Computed values

We ran G0W0@r²SCAN on CaVO₂ [R3̄m] (start: r²SCAN) and found that its r2SCAN+G0W0 band gap is 2.87 eV, its smallest same-spin direct gap from G0W0 on top of r²SCAN is 2.91 eV, its CBM exchange splitting ΔEex (G₀W₀/r²SCAN) is 0.00 eV and its quasiparticle spin splitting of the VB edge in r²SCAN-based G_0W_0 is 0.00 eV.